When Cs$_2$Gd$_2$Bi$_2$S in I4/mmm is calculated with r²SCAN+rVV10, the sizes of spin moments (with spin-orbit coupling, Gd) is 6.98 μB and the net spin moment (with spin-orbit coupling) is 13.98 μB per formula unit.